First-principles data

When trigonal Hf2 Pt1 S6 (P-3m1) (-2% uniaxial strain along [11-20]) is calculated with rVV10, the minimum optical phonon frequency ω_min at the Γ point (imaginary modes negative) is 21.65 cm-1. We ran Stillinger-Weber (force field) on trigonal S2 Se1 Te3 Zn6 (P3m1) and found that its minimum optical phonon frequency ω_min at the Γ point (imaginary modes negative) is 35.76 cm-1. When rhombohedral Al1 As1 B1 Sb1 (R3m) is calculated with GGA-PBEsol, the minimum optical phonon frequency ω_min at the Γ point (imaginary modes negative) is 56.05 cm-1. We ran SevenNet-l3i5 (machine-learned potential) on cubic B1 Lu2 (Fm-3m) and found that its minimum optical phonon frequency ω_min at the Γ point (imaginary modes negative) is 124.1 cm-1. We ran GGA-PBEsol on Cs2La2SSe3 (P3m1) (+1.5% biaxial strain in the (0001) plane) and found that its minimum optical phonon frequency ω_min at the Γ point (imaginary modes negative) is 31.49 cm-1, its average ε_∞ is 5.312, its directionally averaged long-wavelength refractive index is 2.305 and its optical anisotropy Δn (n_e − n_o) is -0.218. We ran PET-MAD-S 1.6 (machine-learned potential) on tetragonal C3 Hf4 N1 (P4/mmm) and found that its minimum optical phonon frequency ω_min at the Γ point (imaginary modes negative) is 98.84 cm-1. We ran MACE-MPA-0 (machine-learned potential) on Zr4TiGa (P4/mmm) (remark: doubtful: it relaxed to a cell whose proportions differ from the given one's by over 8%) and found that its minimum optical phonon frequency ω_min at the Γ point (imaginary modes negative) is 73.81 cm-1. When TaSe2 (R-3m) is calculated with optPBE-vdW, the minimum optical phonon frequency ω_min at the Γ point (imaginary modes negative) is 138.2 cm-1. We ran r²SCAN on Co7Al (Fm-3m) (-1.5% uniaxial strain along [001]) and found that its minimum optical phonon frequency ω_min at the Γ point (imaginary modes negative) is 129.8 cm-1. We ran GFN1-xTB (tight binding) on TiRh7 (Fm-3m) and found that its minimum optical phonon frequency ω_min at the Γ point (imaginary modes negative) is 103.4 cm-1. When monoclinic Hg2 Mg1 Pb1 S4 (Cm) is calculated with GGA-PBEsol, the minimum optical phonon frequency ω_min at the Γ point (imaginary modes negative) is 18.44 cm-1. When orthorhombic Al1 Ba2 Zn2 (Immm) is calculated with GGA-PBEsol, the minimum optical phonon frequency ω_min at the Γ point (imaginary modes negative) is 55.11 cm-1. When trigonal Te2 V1 (P-3m1) is calculated with BEEF-vdW, the minimum optical phonon frequency ω_min at the Γ point (imaginary modes negative) is 95.51 cm-1. When trigonal Hg3 S2 Se1 (P31m) is calculated with PET-OMat-S (machine-learned potential), the minimum optical phonon frequency ω_min at the Γ point (imaginary modes negative) is 23.88 cm-1. When hexagonal Ac1 Cs1 S2 (P6₃/mmc) is calculated with LDA, the minimum optical phonon frequency ω_min at the Γ point (imaginary modes negative) is 31.29 cm-1, the average ε_∞ is 4.808, the directionally averaged long-wavelength refractive index is 2.193 and the optical anisotropy Δn (n_e − n_o) is -0.144. When trigonal As1 In4 N3 (P3m1) (-2.4% uniaxial strain along [0001]) is calculated with PET-OMat-S (machine-learned potential), the minimum optical phonon frequency ω_min at the Γ point (imaginary modes negative) is 37.05 cm-1.